Calculated properties

Task: estimate the PBEsol result for Cs2CdS2 (Ibam).
Answer: unit-cell volume (Z = 4) 675.0 Å³

Q: What does HSE06 give for Sc2TiTe4 (Cmmm)?
A: The unit-cell volume (14 atoms) is 388.9 Å³ and the volume per atom is 27.78 Å³.

Task: estimate the PBEsol result for UCu2Ge2 (I4/mmm).
Answer: unit-cell volume (Z = 2) 162.2 Å³

Q: What does r²SCAN give for BaNiAs2 (Cmcm)?
A: The unit-cell volume (16 atoms) is 346.2 Å³.

Task: estimate the PBE result for DyMg7 (Cmcm).
Answer: unit-cell volume 768.6 Å³ and number of atoms in the cell 32

Task: estimate the r²SCAN result for ordered Mg0.8Cd0.2Se (P3m1).
Answer: unit-cell volume (20 atoms) 534.2 Å³

Task: estimate the r²SCAN result for KNi3Bi4As (P6/mmm).
Answer: unit-cell volume (9 atoms) 228.8 Å³

Q: What does GAM give for CaPdSi2Ge (I4mm) (remark: doubtful: it relaxed to a cell whose proportions differ from the given one's by over 8%)?
A: The unit-cell volume is 178.1 Å³ and the number of atoms in the cell is 10.

Q: What does r2SCAN+rVV10 give for ScPaF8 (P-42c)?
A: The unit-cell volume (20 atoms) is 234.6 Å³ and the volume per atom is 11.73 Å³.

Task: estimate the PBE+U result for Fe2CrSi2O8 (P-1).
Answer: unit-cell volume 297.2 Å³ and number of formula units Z 2

Task: estimate the PBEsol result for GaIn2B5N8 (Pm).
Answer: unit-cell volume 147.9 Å³ and number of atoms in the cell 16

Task: estimate the HSE06 result for SrLa2O4 (Fd-3m).
Answer: unit-cell volume (56 atoms) 1092 Å³

Q: What does PBEsol give for BaSn3Te4 (Cmmm)?
A: The unit-cell volume (Z = 2) is 543.3 Å³.

Task: estimate the r2SCAN+SOC result for Y3RuZn3Ge2 (P-62m).
Answer: unit-cell volume (9 atoms) 174.8 Å³

Q: What does GAM give for Ba3Bi4O9 (R32)?
A: The unit-cell volume (hexagonal axes) is 1027 Å³, the number of atoms in the cell is 48 and the volume per atom is 21.39 Å³.

Q: What does mBEEF give for W3VSi2C6 (P3m1)?
A: The unit-cell volume is 139.6 Å³ and the number of formula units Z is 1.

Q: What does r²SCAN give for Pt3Ir2CuAl6 (Cmmm)?
A: The unit-cell volume (Z = 2) is 332.3 Å³.

Q: What does PBEsol give for RbAgSc2S4 (P-6m2)?
A: The unit-cell volume is 168.1 Å³ and the number of atoms in the cell is 8.

Q: What does BKS (force field) give for orthorhombic tridymite (silicon dioxide) (C2221)?
A: The unit-cell volume (24 atoms) is 355.5 Å³.

Task: estimate the r²SCAN result for LiAgNi2F6 (Immm).
Answer: unit-cell volume 447.2 Å³ and number of atoms in the cell 40

Task: estimate the r²SCAN result for MoCu (P4/mmm).
Answer: unit-cell volume 27.13 Å³ and number of atoms in the cell 2

Q: What does r²SCAN give for Ta6W5Ru (Immm)?
A: The unit-cell volume is 399.9 Å³ and the number of atoms in the cell is 24.

Task: estimate the r²SCAN result for Ni7Pd2 (Immm).
Answer: unit-cell volume (Z = 2) 210.2 Å³ and volume per atom 11.68 Å³

Q: What does r²SCAN give for RbRhTe2 (R3m)?
A: The unit-cell volume (hexagonal axes, Z = 3) is 355.1 Å³.

Task: estimate the r²SCAN result for TlLaF4 (P4/mmm).
Answer: unit-cell volume 110.5 Å³ and number of atoms in the cell 6

Q: What does MACE-MPA-0 (machine-learned potential) give for ZnGaS2Cl (P2/m)?
A: The unit-cell volume is 108.0 Å³, the number of formula units Z is 1 and the volume per atom is 21.60 Å³.

Q: What does r²SCAN give for CoAsP2 (Immm)?
A: The unit-cell volume is 487.4 Å³ and the number of formula units Z is 8.

Q: What does r²SCAN give for calcite-type lutetium borate?
A: The unit-cell volume (hexagonal axes) is 338.1 Å³ and the number of atoms in the cell is 30.

Q: What does r²SCAN give for AgMoO2(AsO4) (P212121)?
A: The unit-cell volume (Z = 4) is 492.8 Å³ and the volume per atom is 13.69 Å³.

Q: What does revTPSS give for YCrB4 (Pbam)?
A: The unit-cell volume (24 atoms) is 230.9 Å³.

Q: What does PBEsol give for TaAgCo2 (P4/mmm)?
A: The unit-cell volume (4 atoms) is 52.38 Å³.

Task: estimate the HSE06 result for In3AlSbP3 (Pmm2).
Answer: unit-cell volume (8 atoms) 211.3 Å³ and volume per atom 26.41 Å³